Task: estimate the r2SCAN+U result for NiCu2O3 (space group Pmmn).
Answer: bulk modulus K 127 GPa

Task: estimate the r2SCAN+rVV10 result for P2S5 (space group P31m).
Answer: bulk modulus K 17 GPa

Q: What does r2SCAN+rVV10 give for AlAsS4 (space group I222)?
A: The As quadrupolar coupling magnitude is 3.33 MHz, the As NQR frequency ν_NQR (highest line) is 1.66 MHz, the S-site V_zz is 20.7 ×10²¹ V/m², the EFG asymmetry parameter η at the S site is 0.48, the S quadrupolar coupling magnitude is 34.7 MHz and the S NQR frequency ν_NQR (highest line) is 18.0 MHz.

Task: estimate the r2SCAN+rVV10 result for a Fm-3m SrS(100)/Fd-3m La2Zr2O7(110) stack.
Answer: W_sep 0.484 J/m², shortest interfacial contact distance 2.40 Å and dipole-induced potential shift at the interface -0.0879 eV

Task: estimate the r2SCAN+rVV10 result for a Pnma MoGe2(100)/P6_3/mmc WSe2(0001) stack.
Answer: shortest interfacial contact distance 3.15 Å and dipole-induced potential shift at the interface 0.15 eV

Task: estimate the PBEsol result for NiCo3NbTa (space group R3m).
Answer: lowest optical phonon frequency at Γ (imaginary shown as negative) -78.05 cm^-1

Task: estimate the r2SCAN result for InAgSr2P2H2 (space group P-4m2).
Answer: calculated density 4.92 g/cm³, ΔE vs. competing phases 55 meV/atom and E_coh 3.19 eV atom⁻¹

Q: What does r2SCAN give for YAuIn (space group P-62m)?
A: The In 5p PDOS per atom integrated over occupied states is 2.4 and the centroid of the occupied In 5p PDOS (E_F = 0) is -2.78 eV.

Q: What does HSE06 give for a nearest-neighbor P_Ge–H_i pair in diamond-cubic Ge (space group Fd-3m) (remark: at or just beyond a band edge in HSE06)?
A: The transition level (2+/0) above E_v is -0.09 eV and the transition level (2+/0) below E_c is 0.84 eV.

Task: estimate the r2SCAN result for Au2Ag3Mg (space group R32).
Answer: bulk modulus K 109 GPa

Q: What does r2SCAN give for Co2SnPb3 (space group Fmm2)?
A: The mean Pb–neighbor distance (15 nearest neighbors) is 3.253 Å.

Task: estimate the r2SCAN with spin–orbit coupling result for hole carriers in Zn2CaAs2 (space group P-3m1) (remark: The undoped crystal's own electrons and holes change the coefficient by 10 μV/K or more up to 10¹⁸ per cm³ at 900 K, and the second set's often at heavier doping and lower temperature too. Those values hang on the gap, and on giving electrons and holes the same relaxation time. r2SCAN usually makes a gap too narrow. HSE06 gives these bands a gap of 1.18 eV).
Answer: S at carrier concentration 1e+18 cm⁻³ and T = 300 K 370 uV/K, S at carrier concentration 1e+19 cm⁻³ and T = 300 K 200 uV/K, S at carrier concentration 1e+20 cm⁻³ and T = 300 K 78 uV/K and S at carrier concentration 1e+21 cm⁻³ and T = 300 K 30 uV/K

Q: What does r2SCAN give for SnRuMnTi (space group I-4m2)?
A: The Ti-site V_zz is 0.30 ×10²¹ V/m², the EFG asymmetry parameter η at the Ti site is 0.06, the Ti quadrupolar coupling magnitude is 1.82 MHz, the Ti NQR frequency ν_NQR (highest line) is 0.390 MHz, the Mn-site V_zz is -0.63 ×10²¹ V/m² and the EFG asymmetry parameter η at the Mn site is 0.00.

Q: What does r2SCAN with spin–orbit coupling give for C6H18Cl4N2Pd (space group P-1)?
A: The VB spin splitting is 0.00 meV, the k-linear spin-splitting coefficient of the valence band is 0.00 eV Å, the spin-splitting energy ΔE (CB) is 0.00 meV and the spin-splitting parameter α of the conduction band is 0.00 eV Å.

Q: What does r2SCAN give for AgSrF6 (space group P-1)?
A: The elastic constant C45 is -4.9 GPa, the elastic constant C46 is -0.9 GPa and the elastic constant C56 is 12.8 GPa.

Q: What does r2SCAN give for SnZn2SiP4 (space group I-4) (temp. 600 K)?
A: The lattice thermal conductivity κ_L of an individual 100 nm crystallite along the a axis is 4.7 W/mK, the b-axis lattice thermal conductivity of a single 100 nm grain is 4.7 W/mK and the single-grain lattice thermal conductivity κ_l (c axis, 100 nm grain) is 4.1 W/mK.

Q: What does r2SCAN give for KLiU2S5 (space group I4/mcm)?
A: The mean atomic volume is 22.7 A^3/atom.

Task: estimate the r2SCAN result for WCaBa2O6 (space group I4/m).
Answer: m_e* (∥ ab) 1.0 m_e and m_e* along c 0.71 m_e

Task: estimate the r2SCAN result for Al3Ga3Tl2Te10 (space group R32) (temperature: 300).
Answer: lattice contribution to the thermal conductivity at 300 K, maximized over direction (Boltzmann equation, r2SCAN functional) 0.62 W/mK, κ_L (avg., isotopically pure, 300 K, r2SCAN-BTE) 0.46 W/mK, relative weight of four-phonon processes in the scattering of heat-conducting phonons at 300 K (r2SCAN Boltzmann transport) 12.0 %, mean free path above which phonons carry half of the heat at 300 K (Boltzmann transport, r²SCAN) 42.4 nm, κ_lat along the a axis at 300 K from the phonon Boltzmann equation in r2SCAN 0.38 W/mK and κ_lat,b (300 K, BTE, r2SCAN) 0.38 W/mK

Task: estimate the r2SCAN result for CrPd9Sb2 (space group P4/mmm).
Answer: shear elastic modulus 55.5 GPa, Young's modulus 149 GPa, Poisson's ratio (μ) 0.35, calculated density 11 g/cm³, bulk modulus under hydrostatic loading 162 GPa and A^U 0.25

Task: estimate the r2SCAN with HSE06 band edges result for F on N's site in La2NBr2F (space group Ibam) (remark: further charges may be stable).
Answer: unpaired electron count at charge +2 0.00 and unpaired electron count at charge +1 1

Q: What does HSE06 give for Ce on Si's site in amorphous Si3N4 (remark: this method missed its lab check in oxides; a learned potential made the glass)?
A: The spread (1σ) across sites of the vertical defect level above E_v for charge 0 to -1 is 0.46 eV and the spread (1σ) across sites of the vertical defect level above E_v for charge -1 to 0 is 0.75 eV.

Task: estimate the r2SCAN+rVV10 and r2SCAN result for InGaAs2 (space group I-42d) (remark: signs depend on the cell's orientation).
Answer: piezoelectric modulus d14 -2.5 pC/N and piezoelectric modulus d36 -2.7 pC/N

Task: estimate the HSE06 result for the (10-10) surface of 2H-BaNiO3 (space group P63/mmc) (ending in Ba over O, from the bulk band edges).
Answer: surface ionization energy 5.22 eV